Q: What does r²SCAN+rVV10 with HSE06 band edges give for the Pm-3m HoMg(110)/F-43m SiGe(110) interface (remark: this method failed a lab check: a barrier's change between two metals on one substrate; 4f levels left out)?
A: The Schottky barrier Φ_n is 0.567 eV and the Schottky barrier Φ_p is 0.441 eV.